{"formula": "LiCrSe2", "sg": "Cmmm", "xc": "DFT-r2SCAN", "cell volume (32 atoms) [Å³]": 591.0}
{"formula": "LiBaGdTe3", "sg": "Cmcm", "xc": "DFT-PBE", "cell volume (24 atoms) [Å³]": 796.1, "volume per atom [Å³]": 33.17}